Task: estimate the DFT (r2SCAN) result for monoclinic Cs2Ag3CeF12 (#5).
Answer: hole effective mass along [010] 3.3 m0 and hole effective mass along [100] 3.9 m0

Q: What does DFT (r2SCAN) give for Ruddlesden-Popper dibarium stannate (at 300 K)?
A: The 50% quantile of the κL-weighted phonon frequency distribution is 55 cm⁻¹ and the 90% quantile of the κL-weighted phonon frequency distribution is 262 cm⁻¹.

Task: estimate the DFT (r2SCAN) result for orthorhombic Mg5CuAu6 (#71).
Answer: L* 93, a* -1, colour coordinate b* 2 and C*ab 2

Q: What does hybrid DFT (HSE06) give for monoclinic Ba2GeP2 (001) (#14) (Ge-terminated, with Ba beneath, from the bulk band edges)?
A: The surface IP is 3.25 eV.

Q: What does DFT (r2SCAN) give for Ru4RhPt4 (I4/mmm)?
A: The plasma energy is 5.07 eV, the rms band velocity at the Fermi level is 3.77 ×10⁵ m/s, the resistivity–mean free path product (ρλ) is 7.81 ×10⁻¹⁶ Ω m², the minimum plasma frequency is 4.88 eV, the largest principal plasma frequency is 5.42 eV and the ρ0λ along the best axis is 6.71 ×10⁻¹⁶ Ω m².

Task: estimate the HSE06+SOC result for electron carriers in orthorhombic ordered Cd0.5Zn0.5O (#31).
Answer: (S²σ/τ)_max at T = 300 K 1.8 ×10¹⁰ W/(m K² s), (S²σ/τ)_max at T = 600 K 4.9 ×10¹⁰ W/(m K² s) and (S²σ/τ)_max at T = 900 K 8.9 ×10¹⁰ W/(m K² s)

Q: What does DFT (r2SCAN) give for tetragonal FeCo2 (#123)?
A: The density of states at the Fermi energy is 0.72 per eV per atom.

Q: What does r²SCAN+U give for cubic Ba4Nb3VO12 (#229)?
A: The density of states at the Fermi energy is 0.15 per eV per atom.

Q: What does DFT (r2SCAN) give for orthorhombic SrLaAg4 (#71)?
A: The number of electrons in occupied 5d states per La atom is 2.3, the band center ε_5d − EF of occupied La states is -2.02 eV, the number of electrons in occupied 4f states per La atom is 0.1, the band center ε_4f − EF of occupied La states is -1.92 eV, the number of electrons in occupied 4d states per Ag atom is 9.8 and the band center ε_4d − EF of occupied Ag states is -5.05 eV.

Task: estimate the DFT (r2SCAN) result for orthorhombic MgIn2 (#63).
Answer: average Bader volume of Mg 8.8 Å^3 and average Bader volume of In 32.2 Å^3

Q: What does hybrid DFT (HSE06) give for K2AgAsO4 (I-4)?
A: The computed band gap is 3.28 eV.

Q: What does DFT (r2SCAN) give for orthorhombic Ba2Si5N8 (#31)?
A: The G is 109 GPa and the Young's modulus is 270 GPa.

Q: What does r²SCAN+rVV10 give for orthorhombic KNO (#44)?
A: The crystal density is 2.04 g cm⁻³, the energy relative to the most stable decomposition products is 121 meV per atom and the cohesive energy (E_coh) is 3.66 eV/atom.

Task: estimate the hybrid DFT (HSE06) result for N on O's site in LiGeBO4 (I-4).
Answer: (0/1-) level relative to the valence band maximum 3.52 eV and (0/1-) level's depth below the conduction band minimum 3.26 eV

Q: What does DFT (r2SCAN) give for monoclinic strontium monoaluminate (SrAl2O4) (#4) (at 600 K)?
A: The cubic anharmonic force as a percentage of the harmonic force at classical thermal displacements is 21, the % of heat-carrying phonon scattering from 4ph processes is 16 and the tunnelling contribution as a percentage of thermal conductivity is 45.

Q: What does r²SCAN+U give for tetragonal Mg4VO5 (#87) (at 300 K)?
A: The cubic anharmonic force as a percentage of the harmonic force at classical thermal displacements is 13, the % of heat-carrying phonon scattering from 4ph processes is 6 and the tunnelling contribution as a percentage of thermal conductivity is 2.

Q: What does MPB, on r²SCAN with the gap of HSE06 give for tetragonal TaNb2B3O12 (#141)?
A: The min. wavelength for anomalous dispersion (negative β2) in a waveguide is 547 nm.

Task: estimate the r²SCAN+SOC result for electrons in CaRh2O4 (Pnma) (remark: The undoped crystal's own electrons and holes change the coefficient by 10 μV/K or more up to 10¹⁸ per cm³ at 900 K, and the second set's often at heavier doping and lower temperature too. Those values hang on the gap, and on giving electrons and holes the same relaxation time. r2SCAN usually makes a gap too narrow. HSE06 gives these bands a gap of 2.76 eV).
Answer: thermopower S with 1e+18 carriers/cm³ at 600 K -644 μV/K, thermopower S with 1e+19 carriers/cm³ at 600 K -448 μV/K, thermopower S with 1e+20 carriers/cm³ at 600 K -265 μV/K and thermopower S with 1e+21 carriers/cm³ at 600 K -145 μV/K

Q: What does DFT (r2SCAN) give for rhombohedral ordered In0.4Ga0.6P0.8As0.2 (#160)?
A: The lowest zone-centre optic mode frequency (negative when imaginary) is 40.68 cm⁻¹.

Task: estimate the DFT (r2SCAN) result for trigonal Sn3Ge4C (#156) (+2% uniaxial strain along [0001]).
Answer: mean atomic volume 24.3 A^3/atom

Q: What does DFT (r2SCAN) give for tetragonal K2YbP4O12 (#82)?
A: The number of electrons in occupied 3p states per K atom is 5.7, the VBM-referenced center of mass of the occupied K 3p partial DOS is -16.76 eV, the number of electrons in occupied 5d states per Yb atom is 0.8, the VBM-referenced center of mass of the occupied Yb 5d partial DOS is -9.00 eV, the number of electrons in occupied 4f states per Yb atom is 13.9 and the VBM-referenced center of mass of the occupied Yb 4f partial DOS is -0.03 eV.

Task: estimate the DFT (r2SCAN) result for monoclinic Ca3Ag2Sn4 (#12).
Answer: L* 74, a* -1, colour coordinate b* -7 and C*ab 7

Task: estimate the DFT (r2SCAN) result for tetragonal CoNi2Ir (#119).
Answer: incompressibility 239 GPa

Task: estimate the DFT (r2SCAN) result for tetragonal Sr2ZrPt4Sn3 (#115).
Answer: reflectance dip wavelength 630 nm and dip reflectivity R_dip 45 %

Q: What does r²SCAN+rVV10 give for tetragonal BaCaAsF (#129)?
A: The mean atomic volume is 26.2 A^3/atom.

Task: estimate the DFT (r2SCAN) result for cubic MnCu2Al (#225) (on the lattice of MnNi2Al).
Answer: lowest zone-centre optic mode frequency (negative when imaginary) 177.5 cm⁻¹

Q: What does r²SCAN+rVV10 give for AlB2-type YSi2(11-20) on an YPO4(100) substrate?
A: The shortest distance across the interface is 2.38 Å and the interfacial dipole energy is -0.0268 eV.

Q: What does r²SCAN+rVV10 give for Ru(0001) on ZnO(10−10) (wurtzite structure) (remark: this method failed a lab check: a work of adhesion's change between two substrates)?
A: The work of separation W_sep is 1.95 J/m^2, the Wad (capped at 2γ_metal) is 1.95 J/m^2 and the wetting angle θ is 114 degrees.

Task: estimate the r²SCAN shifted to the HSE06 gap result for CuReF6 (Cc).
Answer: refractive index n for 589 nm light polarised nearly normal to the b–c plane 2.84, refractive index for 589 nm light polarised parallel to the b-axis 3.08 and refractive index n for 589 nm light polarised at 4° to the c axis 3.45

Task: estimate the MS-PBEl result for hexagonal TaNb2AlB8 (#191) (remark: doubtful: it includes the strain energy of another functional's geometry).
Answer: heat of formation -0.52 eV/atom

Task: estimate the DFT (r2SCAN) result for tetragonal Sc3Rh5B2 (#127).
Answer: reflectance dip wavelength 440 nm and dip reflectivity R_dip 39 %

Task: estimate the r²SCAN+U result for monoclinic Mn3Al4Cr2O12 (#12).
Answer: energy above the convex hull 0.0 meV per atom and crystal density 4.43 g cm⁻³